Simulation summary

[PBEsol] Ga3AsSb2 (Cmc2_1): unit-cell volume = 635.0 Å³, number of atoms in the cell = 24
[r²SCAN] Sr4Cu3Si (Pmm2): unit-cell volume = 226.2 Å³, number of formula units Z = 1
[GFN1-xTB (tight binding)] PtCu15 (P-6m2): unit-cell volume (Z = 1) = 226.0 Å³
[PBE] TbRh3B2 (P6/mmm): unit-cell volume (Z = 1) = 79.80 Å³, volume per atom = 13.30 Å³
[r²SCAN+rVV10] Ge3SiTe5 (R-3m): unit-cell volume (hexagonal axes, Z = 12) = 3126 Å³, volume per atom = 28.94 Å³
[MACE-MPA-0 (machine-learned potential)] TiO2 (P3_121): unit-cell volume = 177.5 Å³, number of formula units Z = 3, volume per atom = 19.72 Å³
[rSCAN] TiAl7 (Fm-3m): unit-cell volume = 507.4 Å³, number of formula units Z = 4, volume per atom = 15.86 Å³
[PET-OMat-S (machine-learned potential)] Cs2Cu2ZrTe4 (C222): unit-cell volume = 624.9 Å³, number of formula units Z = 2, volume per atom = 34.72 Å³
[SevenNet-l3i5 (machine-learned potential)] PtPdSi2 (P2_1/m): unit-cell volume = 122.6 Å³, number of formula units Z = 2
[SevenNet-0 (machine-learned potential)] ordered Ba0.5Ca0.5NbO3 (Amm2): unit-cell volume = 277.6 Å³, number of atoms in the cell = 20, volume per atom = 13.88 Å³
[r²SCAN+rVV10] NpCl4 (I41/amd): unit-cell volume (20 atoms) = 511.4 Å³, volume per atom = 25.57 Å³
[SevenNet-0 (machine-learned potential)] PdNiGeSi (Pmn2_1) (remark: doubtful: it relaxed to a cell whose proportions differ from the given one's by over 8%): unit-cell volume (Z = 2) = 114.2 Å³